The (011) surface of Y3RuO7 [C2221] was studied in r2SCAN, where its E_surf equals 1.1 J/m2.